With HSE06, we obtain for Co substituting for C in zinc-blende SiC (remark: further charges may be stable) an emission width at 300 K (electron capture at charge +2) of 0.42 eV.